Ni3Si(110)/NiTe2(0001) interface; r2SCAN+rVV10; ideal work of separation (W_sep): 2.58 J/m²; shortest interfacial contact distance: 2.46 Å; contact potential difference (CPD): 0.0110 eV
KLiCeS3 (potassium lithium cerium sulfide) in P2_1/m; r2SCAN+rVV10; elastic constant C44: 21.1 GPa; elastic constant C55: 16.5 GPa; elastic constant C66: 20.5 GPa; elastic constant C15: 4.2 GPa; elastic constant C25: 3.0 GPa; elastic constant C35: 9.3 GPa
fingerite (Cu11V6O26), temperature: 600 K; r2SCAN meta-GGA; intragrain lattice thermal conductivity along a for a grain size of 100 nm: 1.2 W/m·K; b-axis κph within one 100 nm crystallite: 1.1 W/m·K; phonon thermal conductivity in the c direction inside one 100 nm grain: 1.7 W/m·K
NaSrSn2 in Cmcm; r2SCAN meta-GGA; volume: 32.4 A^3/atom
ordered Pb2CdTe2.5Se0.5 in C2/m, ε_biax = -3% in the (001) plane, all other strains zero; HSE06 hybrid DFT; calculated bandgap energy: 0.18 eV
Pnma IrGe(001) on Pm-3m BaNbO3(100); r2SCAN+rVV10; ideal work of separation (W_sep): 1.68 J/m²; shortest interfacial contact distance: 1.89 Å; contact potential difference (CPD): 2.35 eV
alpha-As2Se3, temperature: 600 K; r2SCAN+rVV10; cutoff frequency for 50% of the phonon heat transport: 36 1/cm; cutoff frequency for 90% of the phonon heat transport: 85 1/cm
P6422 TaSi2(10-10) on Fm-3m GdSb(100); r2SCAN+rVV10; ideal work of separation (W_sep): 1.74 J/m²; shortest interfacial contact distance: 2.75 Å; contact potential difference (CPD): -0.349 eV
NdAg2Si2 in I4/mmm; r2SCAN meta-GGA; partial DOS of Nd 5d states at EF per eV and Nd atom: 0.40; partial DOS of Ag 4d states at EF per eV and Ag atom: 0.048; partial DOS of Si 3p states at EF per eV and Si atom: 0.22
Lu2Sn2O7 in C2/m; PBEsol+D3(BJ); calculated minimum direct energy gap: 2.627 eV
Ag5CuBr8 (silver copper bromide) in I-4; HSE06 hybrid DFT; max abs(m) in Cu atomic spheres: 0.58 μ_B; max abs(m) in Br atomic spheres: 0.11 μ_B
Sr2PdGa intermetallic in R3m; rev-vdW-DF2; calculated bandgap energy: 0.00 eV
BaMg6Al2 in P4/mmm; r2SCAN meta-GGA; CIELAB lightness L*: 87; CIELAB red-green coordinate a*: 2; yellowness (b*): 0.00; CIELAB chroma C*: 2
Ga2GeSi2As2Se2 in C2; r2SCANh; E_form: -0.31 eV/atom
Cs2KFe(CN)6 in P2_1/c; r2SCAN meta-GGA; elastic constant C44: 5.1 GPa; elastic constant C55: 3.5 GPa; elastic constant C66: 8.0 GPa; elastic constant C15: 0.4 GPa; elastic constant C25: 0.1 GPa; elastic constant C35: 1.6 GPa
Pd4Au intermetallic in Immm; SevenNet-0 (machine-learned potential); Voigt–Reuss–Hill shear modulus: 41.54 GPa; isotropic Young's modulus in the Voigt–Reuss–Hill (VRH) scheme: 115.0 GPa; polycrystalline Poisson's ratio ν (Hill average): 0.384; longitudinal sound velocity vl (polycrystalline): 4.121 km/s; polycrystalline transverse sound velocity: 1.790 km/s; ΘD (elastic): 239.2 K
BaAg2SiSeS3 in P1; r2SCAN meta-GGA; Si–S nearest-neighbor distance: 2.13 Å; Si–Se nearest-neighbor distance: 2.29 Å; Ag–S nearest-neighbor distance: 2.47 Å; Ba–S nearest-neighbor distance: 3.30 Å
CdSn5Te6 (cadmium tin telluride) in C2/m, +2% (001) biaxial strain; r2SCAN meta-GGA; strain energy per atom: 4.842 meV/atom; mean in-plane normal stress in the tension-positive convention: 1.233 GPa
CaGaSn2 intermetallic in P4/mmm, Sn-119 Moessbauer spectrometry; r2SCAN meta-GGA; Sn isomer shift relative to CaSnO3 or SnO2: 2.39 mm/s; Sn quadrupole splitting: -1.05 mm/s; Vzz(Sn): 11.9 ×10²¹ V/m²; η of the EFG at Sn: 0.64
Ca4LaAg5 intermetallic in P4/mmm; r2SCAN meta-GGA (remark: metallic, and in good metals electrons carry most of the heat); K/μ: 2.48; longitudinal acoustic velocity: 3.43 km/s; S-wave velocity VS: 1.76 km/s; Debye velocity: 1.97 km/s; Debye temperature TD: 199 K; κL,min: 0.45 W/m·K
In4Ge(PF6)4Cl2 in C2; r2SCAN+rVV10; magnetization M: 0.00 μB per atom
Cs2BaOs3O12 (cesium barium osmium oxide) in R-3m; r2SCAN meta-GGA; DOS at EF with SOC: 0.12 per eV per atom
Ba2PCl in R-3m, temperature: 300 K; r2SCAN+rVV10; median phonon MFP for thermal transport: 17 nm; median group velocity of heat-carrying phonons: 1.7 km/s; τ_median of heat-conducting phonons: 9.0 ps
1L-HfNBr/1L-PtSe2; r2SCAN+rVV10 with HSE06 band edges (remark: this method failed a lab check: barrier for holes); ΔEv (PtSe2 relative to HfNBr): 1.163 eV
Bi11Te10Se4Cl6 (0001) in R-3m; r2SCAN+rVV10; surface energy: 0.10 J/m²
HgInGaSe4 (mercury indium gallium selenide) in I-4; r2SCAN meta-GGA; Eg (r2SCAN, no SOC): 1.25 eV
Sc6CuP2 (scandium copper phosphide) in P-62m; r2SCAN meta-GGA; partial DOS of Sc 3d states at EF per eV and Sc atom: 0.70; partial DOS of Cu 3d states at EF per eV and Cu atom: 0.099; partial DOS of P 3p states at EF per eV and P atom: 0.060
CSi7 in I-42m; CHGNet 0.3.0 (machine-learned potential); lowest optical phonon frequency at Γ (imaginary shown as negative): 110.9 1/cm
Ag2CdSiSe2S2 in C2; HSE06 hybrid DFT; calculated minimum direct energy gap: 1.85 eV; calculated electronic band gap Eg with SOC included: 1.70 eV
Mn3Rh in I4/mmm; r2SCAN meta-GGA; nearest-neighbour spacing d(Mn–Mn): 2.68 Å; Mn–Rh nearest-neighbor distance: 2.70 Å
ZrPtGa in P-62c; PBEsol with spin–orbit coupling; critical temperature for superconductivity with Coulomb parameter μ* = 0.10: 0.29 K; critical temperature for superconductivity with Coulomb parameter μ* = 0.16: 0.00 K
MgMn2(PO4)2F2 in P-1; r2SCAN+U; volume: 11.7 A^3/atom